Computed values

crystal	symmetry	functional	E_f [eV per atom]
Mg₃Fe₃O₄(BO₃)₂	No. 10	r2SCAN	-2.37
Ba₃Ge₅	No. 63	r2SCAN	-0.64
Ba2MoO4	I4/mmm	r2SCAN	-2.71
Ba₃Se₂F₂	No. 199	r²SCAN+rVV10	-2.83
MgAlB₄	No. 191	r2SCAN	-0.18
KEuS2	R-3m	r2SCAN	-1.85
FeScSi₂O₇	No. 5	r²SCAN+U	-2.98
NaSbTe₂	No. 194	r2SCAN	-0.51
Rb₂GeBr₆	No. 225	HSE06+D3	-1.25
KNa2Ag2Cl5	I4/mmm	PBEsol	-1.27
BeZnS₂	No. 156	LDA	-1.01
NaCaBi	No. 129	r²SCAN+rVV10	-0.71